Calculated properties

| Compound | Space group | System | experiment | Method | Remark | Result |
|---|---|---|---|---|---|---|
| LaFBr2 | P63/mmc | - | - | LDA | - | volume per atom 25.0 A^3/atom |
| CoFe<sub>2</sub> | P2<sub>1</sub>/m, No. 11 | - | - | r²SCAN | - | net magnetic moment μ 2.42 μB/atom |
| Sr3Au3Ga8 | C2/m | - | - | r²SCAN | - | density of states at the Fermi energy 0.31 per eV per atom |
| Sc<sub>2</sub>Gd<sub>2</sub>Ge<sub>2</sub>C | I4/mmm, No. 139 | - | - | r²SCAN | - | plasma frequency 1.13 eV; square root of the mean-square Fermi velocity 4.10 ×10⁵ m/s; ρ<sub>0λ</sub> product 174 ×10⁻¹⁶ Ω m²; plasma frequency along the direction where it is lowest 0.92 eV; largest intraband plasma frequency 1.45 eV; product of resistivity and electron mean free path along the most favourable axis 117 ×10⁻¹⁶ Ω m² |
| LaRh4B | P6/mmm | - | - | r²SCAN | - | reflectance at 450 nm 61 %; reflectance at 550 nm 62 %; reflectance at 633 nm 62 %; reflectance at 650 nm 62 % |
| kröhnkite-type Na<sub>2</sub>Mn(SO<sub>4</sub>)<sub>2</sub>·2H<sub>2</sub>O | - | - | refractive index = 1.553 (at 589 nm, greatest principal value) | HSE06 | - | electronic dielectric constant 2.39; RI 1.55; Δn 0.025; below-bandgap Fresnel reflectance 0.046; clamped-ion polarisability 14.9 Å³ per formula unit |
| CrIn<sub>3</sub>O<sub>6</sub> | R-3, No. 148 | - | - | HSE06 | - | calculated minimum direct band gap 3.03 eV |
| TiNb2Si2 | P4/mbm | - | - | r²SCAN | - | volume per atom 15.5 A^3/atom |
| Mo<sub>3</sub>WSe<sub>8</sub> | P-6m2, No. 187 | -2% equibiaxial strain in (0001) | - | MGGAC | doubtful | harmonic mean of the directional hole effective masses 1.225 m0 |
| NF<sub>3</sub> | P-1, No. 2 | - | - | r2SCAN+rVV10 | - | modulus of rigidity 5 GPa; Young's modulus of elasticity 13 GPa |
| RbVBr3 | P63cm | at 300 K | - | r2SCAN+U+rVV10 | - | lattice thermal conductivity along the a axis 0.27 W/(m K); phonon thermal conductivity along b 0.27 W/(m K); κ<sub>ph</sub> ∥ c 1.3 W/(m K) |
| CrAs | I4<sub>1</sub>md, No. 109 | with the lattice vectors of VAs | - | PBEsol | - | R(589 nm) 43.70 %; n at 193 nm 1.298; extinction coefficient at 193 nm 2.685 |
| TiZr<sub>2</sub>C<sub>2</sub> | C2/m, No. 12 | - | - | r²SCAN | - | bulk modulus K 163 GPa |
| PdNi<sub>2</sub>F<sub>8</sub> | C2/m, No. 12 | - | - | r2SCAN+U | - | EFG tensor eigenvalue V<sub>zz</sub> for Ni 3.38 ×10²¹ V/m²; EFG asymmetry (Ni) 0.84; unsigned quadrupole coupling constant (QCC) of Ni 13.3 MHz; highest pure quadrupole resonance frequency of nickel 7.37 MHz |
| TmO<sub>2</sub>H<sub>2</sub>Cl | P2<sub>1</sub>/m, No. 11 | electrons as charge carriers | - | r2SCAN + spin-orbit coupling | - | thermopower at room temperature for a doping level of 1e+18 cm⁻³ -500 μV K⁻¹; thermopower at room temperature for a doping level of 1e+19 cm⁻³ -304 μV K⁻¹; thermopower at room temperature for a doping level of 1e+20 cm⁻³ -130 μV K⁻¹; thermopower at room temperature for a doping level of 1e+21 cm⁻³ -40 μV K⁻¹ |
| PbHfS3 | Pnma | - | - | HSE06 | - | calculated minimum direct band gap 2.03 eV |
| CoRh3Ga4 | P4/mmm | - | - | r²SCAN | - | net magnetic moment μ 0.13 μB/atom |
| In<sub>9</sub>Au<sub>2</sub>Ba<sub>3</sub> | Immm, No. 71 | - | - | r²SCAN | - | plasma frequency 3.45 eV; square root of the mean-square Fermi velocity 5.81 ×10⁵ m/s; ρ<sub>0λ</sub> product 25.4 ×10⁻¹⁶ Ω m²; plasma frequency along the direction where it is lowest 3.30 eV; largest intraband plasma frequency 3.68 eV; product of resistivity and electron mean free path along the most favourable axis 21.6 ×10⁻¹⁶ Ω m² |
| SnVS<sub>2</sub>Se<sub>2</sub> | Pm, No. 6 | +4.5% biaxial strain in (100), no Poisson relaxation | - | r2SCAN+rVV10 | - | net magnetic moment μ 0.13 μB/atom |
| Sn2SSe | I41/amd | - | - | r²SCAN | - | lowest zone-center optical phonon frequency (negative if imaginary) -90.70 cm-1 |
| U<sub>2</sub>CeRb<sub>3</sub>S<sub>6</sub> | C2/m, No. 12 | - | - | r2SCAN+rVV10 | - | shortest U–S distance 2.84 Å; shortest Ce–S distance 2.88 Å; shortest Rb–S distance 3.31 Å |
| InPt<sub>2</sub>Y<sub>5</sub> | I4/mcm, No. 140 | - | - | r²SCAN | - | EFG tensor eigenvalue V<sub>zz</sub> for In -4.93 ×10²¹ V/m²; EFG asymmetry (In) 0.00; unsigned quadrupole coupling constant (QCC) of In 92.0 MHz; highest pure quadrupole resonance frequency of indium 15.3 MHz |
| NbW2S3Te3 | Cm | neutral W vacancy (10-fold site), 27-atom cell | - | LDA | - | mean density of states in a window of roughly ±0.4 eV centred on E<sub>F</sub> 0.453 states/eV per atom |
| ZnRbBrCl<sub>2</sub> | P2<sub>1</sub>/m, No. 11 | - | - | r2SCAN+rVV10 | - | DOS effective mass m<sub>d</sub>* of the conduction band 0.43 m0; effective density of states in the conduction band at room temperature 7.1e+18 per cm³; ΔE to next CB 0.63 eV; m<sub>h</sub>* 3.1 m0; density-of-states mass m<sub>d</sub>* for holes 5.6 m0; VB effective density of states at room temperature 3.3e+20 per cm³ |
| B<sub>2</sub>AsN | P-4m2, No. 115 | +1.5% equibiaxial strain in (001) | - | rev-vdW-DF2 | - | energy difference ΔE with respect to the unstrained lattice 5.683 meV per atom; mean biaxial stress (tension positive) 6.036 GPa |
| AgBaTeF | P4/nmm, No. 129 | nitrogen on the tellurium site | - | r2SCAN+rVV10 with HSE06 band edges | further charges may be stable | acceptor level (−1/0) above E<sub>v</sub> 0.82 eV; acceptor level (−1/0) below E<sub>c</sub> 1.70 eV |
| Zn2Ga3 | C2/m | - | - | r²SCAN | - | L* 95; CIE a* 0.00; colour coordinate b* -1; CIE 1976 a,b chroma 1 |
| tetragonal Ir4Ti3HfGeSb3 | #115 | - | - | r²SCAN | - | ΔE<sub>f</sub> -0.89 eV/atom |
| Pd (111) on a MgAl<sub>2</sub>O<sub>4</sub> (001) substrate | - | - | - | r2SCAN+rVV10 with HSE06 band edges | - | Schottky barrier to the conduction band 3.94 eV |
| β-Si<sub>3</sub>N<sub>4</sub> | P6<sub>3</sub>/m, No. 176 | phosphorus on the silicon site complexed with phosphorus on the silicon site | - | r²SCAN | - | ΔE relative to the closest pair (lowest found, q = +2, d = 3.89 Å) -0.28 eV |
| amorphous Zr36Ta30Ge22Te12 oxide | - | - | - | r2SCAN+rVV10 | a learned potential made the glass | harmonic lattice specific heat C<sub>V</sub> at 500 K 0.452 kJ/(kg K); harmonic lattice specific heat C<sub>V</sub> at 600 K 0.469 kJ/(kg K) |
| Mg2Zn3O5 | Imm2 | - | - | BLYP | - | average electron effective mass 0.26 m0 |